Computed values

Ga2AlCrO6 (R3) by r2SCAN+U (remark: without LO-TO splitting) → maximum zone-center phonon frequency (no LO-TO splitting) 711 cm⁻¹
MgFeIr4Ga2 (P4/mmm) by r²SCAN → magnetic moment 0.54 μB/atom
RhPtP (Pcca) by r²SCAN → plasma frequency ω_p 4.65 eV, r.m.s. Fermi speed 5.54 ×10⁵ m/s, figure of merit ρ_0λ 14.4 ×10⁻¹⁶ Ω m², lowest plasma frequency ω_p 4.26 eV, ω_p,max 5.33 eV, product of bulk resistivity and mean free path (ρ_0λ) along the optimal axis 9.58 ×10⁻¹⁶ Ω m²
sodium thioantimonite (Na3SbS3) (P2_13) by r²SCAN → first-neighbor distance r(Sb–S) 2.44 Å, first-neighbor distance r(Na–S) 2.86 Å
AgHgTeCl (Pbam) by r2SCAN+rVV10 → formation energy from the elements -0.42 eV atom⁻¹
InGeAsS (P3m1) by r2SCAN+rVV10 → conduction-band effective mass 0.23 m_e
arsenolite (tetraarsenic hexoxide) by diffusion Monte Carlo on cohesion (with LDA's fixed nodes) → diffusion Monte Carlo cohesive energy 4.07 eV atom⁻¹ [experiment: cohesive energy = 4.1007 eV per atom (arsenolite, 0 K)]
SrLa4P5 (Immm) by r2SCAN+rVV10 → imaginary dielectric function ε_2 (interband only) at 0.5 eV 14, imaginary dielectric function ε_2 (interband only) at 0.75 eV 4.5, imaginary dielectric function ε_2 (interband only) at 1 eV 5.0, imaginary dielectric function ε_2 (interband only) at 1.25 eV 6.5, imaginary dielectric function ε_2 (interband only) at 1.5 eV 7.1, imaginary dielectric function ε_2 (interband only) at 2 eV 5.7
MgNiO2 (P4/mmm), temperature: 300 by Boltzmann equation in r2SCAN+U → mean relative phonon linewidth at room temperature (BTE, r2SCAN+U) 0.99 %, wave-like tunneling fraction of the lattice thermal conductivity at room temperature from the Boltzmann transport equation with r2SCAN+U 0.52 %
Pd10ZnIn (C2/m) by GGA-PBEsol (remark: without LO-TO splitting) → maximum zone-center phonon frequency (no LO-TO splitting) 227 cm⁻¹
CaIn2Sb2 (P63/mmc) by r2SCAN+rVV10 → elastic constant C11 80.9 GPa, elastic constant C12 27.0 GPa, elastic constant C13 26.6 GPa, elastic constant C33 73.4 GPa, elastic constant C44 23.1 GPa
Fe4Ir (I4/m) by r²SCAN → elastic shear modulus 87 GPa, modulus of elasticity 229 GPa
CaAg (Cmcm), constrained to the YAg lattice by GGA-PBEsol → density of states within about 0.2 eV of the Fermi energy 0.572 states/eV per atom, average electron speed at the Fermi level 5.251 10⁵ m/s, intraband plasma frequency ω_p (isotropic average) 5.000 eV, direction-averaged ρλ 12.32 10⁻¹⁶ Ω m²
nickel perchlorate (Ni(ClO4)2) (R-3), 300 K by r2SCAN+rVV10 → frequency at which the normalised accumulated lattice thermal conductivity reaches 90% 174 cm⁻¹
melt-quenched amorphous Ta2O5, Sn substituting for Ta (Sn_Ta) by HSE (remark: this method missed its lab check; a learned potential made the glass) → standard deviation of the vertical 0 → -1 trap level above the valence band edge, taken over sites 0.06 eV, standard deviation of the vertical -2 → -1 trap level above the valence band edge, taken over sites 0.33 eV, standard deviation of the vertical -3 → -2 trap level above the valence band edge, taken over sites 0.52 eV
LaYMgIn (F-43m) by r²SCAN → formation energy from the elements -0.41 eV atom⁻¹
SrAu2Al2 (P4/nmm), (112) surface by r²SCAN → surface energy σ 0.92 J/m2
dolomite-type SrSn(BO3)2, valence-band holes by HSE06 + spin-orbit coupling → 300 K Seebeck coefficient when doped to 1e+18 carriers per cubic centimeter 751 uV/K, 300 K Seebeck coefficient when doped to 1e+19 carriers per cubic centimeter 552 uV/K, 300 K Seebeck coefficient when doped to 1e+20 carriers per cubic centimeter 355 uV/K, 300 K Seebeck coefficient when doped to 1e+21 carriers per cubic centimeter 167 uV/K
Ca2AgIn (Fm-3m) by HSE → density of states within about 0.2 eV of the Fermi energy 0.514 states/eV per atom, average electron speed at the Fermi level 8.010 10⁵ m/s, Hill shear modulus 18.57 GPa, Hill Young's modulus E_H 47.55 GPa, elastic tensor component C11 46.56 GPa, elastic tensor component C12 30.89 GPa
hafnium silicate (HfSiO4), neutral vacancy on the O sublattice (V_O), zircon-type, net charge 0 by r²SCAN (remark: this method missed its lab check) → E_f relative to half a free O2 molecule 6.18 eV
La2MnPt3Si4 (P-4m2) by r²SCAN → V/N 18.3 Å³/atom
SrPuGe (P4/nmm) by r²SCAN → reflectance (λ = 450 nm) 45 %, reflectance (λ = 550 nm) 42 %, reflectance (λ = 633 nm) 36 %, reflectance (λ = 650 nm) 35 %
TiNbSb (I4mm) by HSE → bulk modulus 156 GPa
Mg6NiIn3 (Pnnm) by r²SCAN → real permittivity ε′ at 633 nm -21, imaginary dielectric function ε_2(633 nm) 25
BaRuO4F (P-1), (010) surface, terminated by O over O by r²SCAN → azimuthally averaged tensile surface stress 0.0 N/m
MgZn3Zr4Rh4 (I4mm), -1.6% uniaxial strain along [001] by GGA-PBEsol → density of states within about 0.4 eV of the Fermi energy 0.605 states/eV per atom, strain energy 1.867 meV/atom, axial stress under uniaxial loading (tensile positive) -2.288 GPa
RbTlZn2Sb2 (P-3m1) by WC (remark: doubtful: the gap is so narrow that the bands may be inverted) → conduction-band effective mass 0.04 m_e
cubic CaS(100) on cubic PbTiO3(100) by r2SCAN+rVV10 with HSE06 band edges → VBO (CaS − PbTiO3) 1.26 eV, CBO (CaS − PbTiO3) 1.95 eV
MgLuCu2 (Cmcm) by r²SCAN → V/N 18.4 Å³/atom
Au6In (P4/mmm) by r²SCAN → ρλ product along the least favorable axis 13.7 ×10⁻¹⁶ Ω m²
ordered Cd0.5Zn0.5O (I4_1/amd) by SCAN → calculated E_g 0.36 eV
Sr3Fe2O5Cl2 (I4/mmm) by r2SCAN+U and HSE06 → wavenumber of the most intense infrared band 290 cm⁻¹, highest infrared intensity among the vibrational modes 3712 km/mol, total IR intensity 8265 km/mol, max. polar LO freq. 793 cm⁻¹